When YSc<sub>5</sub>Al<sub>4</sub> (P4/mmm, #123) is calculated with DFT-r2SCAN, the logarithmic derivative of the magnetic moment with respect to volume is 3.17 and the bulk modulus B is 69.0 GPa. When MgFeIr<sub>6</sub> (P4/mmm, #123) is calculated with DFT-r2SCAN, the logarithmic derivative of the magnetic moment with respect to volume is 0.76 and the bulk modulus B is 279 GPa. We ran DFT-r2SCAN on CrFe<sub>2</sub>Rh<sub>9</sub> (P4/mmm, #123) and found that its logarithmic derivative of the magnetic moment with respect to volume is 1.07 and its bulk modulus B is 241 GPa. We ran DFT-r2SCAN on ZrRh<sub>4</sub>Sn<sub>3</sub> (I4/mmm, #139) and found that its logarithmic derivative of the magnetic moment with respect to volume is 3.30 and its bulk modulus B is 168 GPa. When CoFeS<sub>4</sub> (P2<sub>1</sub>/c, #14) is calculated with DFT-r2SCAN, the logarithmic derivative of the magnetic moment with respect to volume is 1.83 and the bulk modulus B is 130 GPa. When LaMnNiGe<sub>2</sub> (I-4m2, #119) is calculated with DFT-r2SCAN, the logarithmic derivative of the magnetic moment with respect to volume is 0.36 and the bulk modulus B is 100 GPa. We ran DFT-r2SCAN on Cr<sub>2</sub>Mn<sub>2</sub>Fe<sub>2</sub>GeSi (P-4m2, #115) and found that its logarithmic derivative of the magnetic moment with respect to volume is 1.12 and its bulk modulus B is 107 GPa. We ran DFT-r2SCAN on GdMo<sub>2</sub>Al<sub>4</sub> (I4/mmm, #139) and found that its logarithmic derivative of the magnetic moment with respect to volume is 0.26 and its bulk modulus B is 138 GPa. We ran DFT-r2SCAN on Ti<sub>6</sub>NbZn<sub>5</sub> (Cmmm, #65) and found that its logarithmic derivative of the magnetic moment with respect to volume is 3.68 and its bulk modulus B is 121 GPa. We ran DFT-r2SCAN on Sr<sub>2</sub>Ni<sub>3</sub>IrSn<sub>4</sub> (P-4m2, #115) and found that its logarithmic derivative of the magnetic moment with respect to volume is 1.88 and its bulk modulus B is 87.2 GPa. When V<sub>6</sub>AlAs (Pm-3, #200) is calculated with DFT-r2SCAN, the logarithmic derivative of the magnetic moment with respect to volume is -0.34 and the bulk modulus B is 187 GPa. We ran DFT-r2SCAN on MnPd<sub>4</sub>Au<sub>3</sub> (I4/mmm, #139) and found that its logarithmic derivative of the magnetic moment with respect to volume is 0.07 and its bulk modulus B is 162 GPa. When V<sub>4</sub>Mn<sub>5</sub>Al (P4/mmm, #123) is calculated with DFT-r2SCAN, the logarithmic derivative of the magnetic moment with respect to volume is 1.49 and the bulk modulus B is 81.8 GPa. We ran DFT-r2SCAN on FeRu<sub>3</sub>Al<sub>4</sub> (I4/mmm, #139) and found that its logarithmic derivative of the magnetic moment with respect to volume is 0.88 and its bulk modulus B is 194 GPa. We ran r²SCAN+U on Sr<sub>3</sub>LaNi<sub>2</sub>O<sub>8</sub> (Amm2, #38) and found that its logarithmic derivative of the magnetic moment with respect to volume is 2.35 and its bulk modulus B is 134 GPa. When EuRu2P2 (I4/mmm) is calculated with DFT-r2SCAN, the logarithmic derivative of the magnetic moment with respect to volume is 0.02 and the bulk modulus B is 68.5 GPa.